Within r2SCAN, Pd6Pt3Al (space group P21/m) is found to have a shortest Pd–Al bond length of 2.56 angstrom, a nearest-neighbour spacing d(Pd–Pd) of 2.69 angstrom and a shortest Pd–Pt bond length of 2.72 angstrom.
Within r2SCAN, cubic ZrRuRhSn (space group F-43m) is found to have a N(E_F) with SOC of 0.39 per eV per atom.